Calculated properties

formula; space group; method; result
HfIrGe; Pnma; DFT-r2SCAN; "cell volume V 197.2 Å³; number of atoms in the cell 12; volume per atom 16.43 Å³"
GaSi2AsTe6; R3; r²SCAN+rVV10; "unit cell volume (hexagonal axes) 875.4 Å³; number of formula units Z 3"
hcp Al; P63/mmc; DFT-PBE; "volume of the conventional unit cell 33.25 Å³; number of atoms in the cell 2"
Sc8SnGe3Se4; R-3m; PET-OMAD-S (machine-learned potential); "cell volume V (hexagonal axes) 989.1 Å³; number of formula units Z 3"
ordered Ba0.5Ca0.5N2; C2; DFT-HSE06; unit cell volume (12 atoms) 188.0 Å³
CsPt2Ag3; P6/mmm; DFT-PBE; "unit cell volume 136.4 Å³; number of formula units Z 1"
TmCo3B2; P6/mmm; DFT-r2SCAN; volume of the conventional unit cell (Z = 1) 62.88 Å³
AlAsSe3; Cmc21; optB88-vdW; unit cell volume (Z = 4) 505.2 Å³
germanium(II) selenide (GeSe); C2/m; r²SCAN+rVV10; "unit cell volume 420.5 Å³; number of atoms in the cell 16"
Ge5O(AsO4)6; R-3; r²SCAN+rVV10; conventional cell volume (hexagonal axes, Z = 3) 1499 Å³
ThPt; Pm-3m; DFT-r2SCAN; "cell volume 47.60 Å³; number of atoms in the cell 2"
ZrGeSi4N8; R3m; GFN1-xTB (tight binding); conventional cell volume (hexagonal axes, Z = 3) 406.1 Å³
Sb4Te2S; R-3m; vdW-DF-cx; unit cell volume (hexagonal axes, 21 atoms) 615.6 Å³
ordered W0.5Mo0.5Si2; Cmmm; DFT-PBEsol; unit cell volume (12 atoms) 160.4 Å³
H3Cl3O2; Cm; rev-vdW-DF2; "unit cell volume 274.7 Å³; number of atoms in the cell 16"
chalcopyrite magnesium silicon nitride; -; r²SCANh; "unit cell volume (Z = 4) 167.8 Å³; volume per atom 10.49 Å³"